Calculated properties

1. NaSrInCl6 (space group P-31c): r2SCAN+rVV10 shifted to the HSE06 gap energy at which direct absorption first reaches 1 per micrometre 5.01 eV, calculated absorption edge offset above Eg 0.06 eV, energy at which direct absorption first reaches 10 per micrometre 5.41 eV, direct optical absorption coefficient α at λ = 589 nm 0.00 per μm, photovoltaic efficiency limit of a 0.5 μm film from direct optical transitions 0.0 %
2. BiMnO4 (bismuth manganese oxide) (space group #109): r2SCAN+U plasma energy ħω_p 1.51 eV, rms electron group velocity at EF 2.83 ×10⁵ m/s, resistivity–mean free path product (ρλ) 73.1 ×10⁻¹⁶ Ω m², smallest principal plasma frequency 1.42 eV, highest plasma frequency ωp in any direction 1.69 eV, ρ0λ along the best axis 66.7 ×10⁻¹⁶ Ω m²
3. Ba3LaFe2O9 (barium lanthanum iron oxide) (space group #164): r2SCAN+U d ln μ/d ln V of the magnetic moment μ 0.43, bulk modulus 115 GPa
4. Fr2AgPuBr6 (francium silver plutonium bromide) (space group #225): r2SCAN+U calculated energy gap 1.90 eV
5. HgCd2Te2Se (space group #36), mercury vacancy: r2SCAN+rVV10 with HSE06 band edges transition level ε(0/2+) measured from the VBM 0.02 eV, transition level ε(0/2+) measured down from the CBM 0.99 eV, transition level ε(2-/0) measured from the VBM 0.40 eV, transition level ε(2-/0) measured down from the CBM 0.61 eV
6. intermetallic Nb3PdCu (space group #107): DFT (r2SCAN) Fermi-level DOS projected onto Nb 4d orbitals (per eV per Nb atom) 0.75, Fermi-level DOS projected onto Pd 4d orbitals (per eV per Pd atom) 0.23, Fermi-level DOS projected onto Cu 3d orbitals (per eV per Cu atom) 0.12
7. RbAmO2 (space group P63/mmc): DFT (r2SCAN) magnitude of ms(Am) with SOC 5.27 μ_B, total spin mag. moment incl. SO coupling 5.83 μB per formula unit
8. Rb2MnF4 (space group I4/mmm): r2SCAN+U Néel temperature TN 33 K, magnetic transition temperature (MFA) 81 K, Weiss temperature θW -84 K, magnon bandwidth 8.3 meV, spin-wave velocity vsw (maximum) 3.8 km s⁻¹; vs lab value: Néel temperature = 38.4 K (neutron diffraction)
9. V2OF5 (space group #7): hybrid DFT (HSE06) calculated energy gap 2.66 eV
10. Fm-3m LiCl(100) on R-3m LiRhO2(0001): r2SCAN+rVV10 with HSE06 band edges valence band offset (LiCl relative to LiRhO2) -2.25 eV, conduction band offset (LiCl relative to LiRhO2) 2.26 eV
11. Cs4CdZnSi2 (cesium cadmium zinc silicide) (space group #12): DFT (r2SCAN) formation energy -0.08 eV/atom
12. intermetallic Ti6GaSn2 (space group #189): PET-MAD-S 1.6 (machine-learned potential) lowest optical phonon frequency at Γ (imaginary shown as negative) 97.73 cm⁻¹
13. intermetallic Sr2PtGa3 (space group #69): DFT (r2SCAN) ρλ along the worst axis 54.4 ×10⁻¹⁶ Ω m²
14. Sc3MnGa3Si2 (scandium manganese gallium silicide) (space group #189): r2SCAN+SOC MCA constant 0.13 MJ/m³, magnetocrystalline anisotropy (MCA) 0.12 meV per magnetic atom
15. La2MnSb4 (lanthanum manganese antimonide) (space group #115): r2SCAN+rVV10 saturation magnetisation μ_0M_s 0.26 T, electron spin polarisation at εF 35 %
16. NaInGe2Cl8 (space group P-1): r2SCAN+rVV10 shifted to the HSE06 gap refractive index extrapolated to infinite wavelength 1.93, electronic part of the relative permittivity (εel) 3.71, refractive index at 589 nm 1.99, Δn(λ → ∞) 0.095, birefringence at 589 nm 0.122, Abbe value 19